hafnium vanadium hydride HfV2H4 in I41/a by r²SCAN => enthalpy of formation -0.35 eV/atom